First-principles data

1. monoclinic Cl8 In1 Na2 U1 (P2/m): r2SCAN+U net magnetic moment 0.2 μB per atom
2. hexagonal ordered InTe0.5Se0.5 (P63mc): MACE-MPA-0+D3(BJ) (machine-learned potential) (remark: without LO-TO splitting) highest zone-center phonon frequency 205 cm⁻¹
3. SnGePb8 (Imm2): MGGAC density of states within about 0.2 eV of the Fermi level 0.199 states/eV per atom
4. monoclinic Ag3 Sn1 Zn1 (P21/m): r2SCAN states at Fermi level with spin-orbit coupling 0.30 per eV per atom
5. orthorhombic Ca1 Ga1 Ge1 Zn2 (Imm2): r2SCAN nearest neighbours (Zn–Ge) 2.45 Å, nearest neighbours (Zn–Zn) 2.52 Å, nearest neighbours (Zn–Ga) 2.53 Å, nearest neighbours (Ca–Ge) 3.16 Å
6. tetragonal Cu2 Hf1 Mg1 (P4/mmm): r2SCAN quadrupole coupling size (Hf) 527 MHz, highest NQR line (Hf) 113 MHz, field gradient Vzz (Cu) 0.45 ×10²¹ V/m², field gradient's asymmetry (Cu) 0.00, quadrupole coupling size (Cu) 2.37 MHz, highest NQR line (Cu) 1.19 MHz
7. Ra4TeSe3 (Pmmm): r2SCAN+rVV10 energy above hull 18 meV/atom, cohesive energy 4.33 eV/atom, density 6.38 g/cm³, formation energy with spin-orbit coupling -2.169 eV/atom
8. film of Rh(111) on ZrO2(110) (polar orthorhombic hafnia structure): r2SCAN+rVV10 (remark: this method failed a lab check: a work of adhesion's change between two substrates) work of separation 1.81 J/m², work of adhesion (at most twice the metal's surface energy) 1.81 J/m², contact angle 109 degrees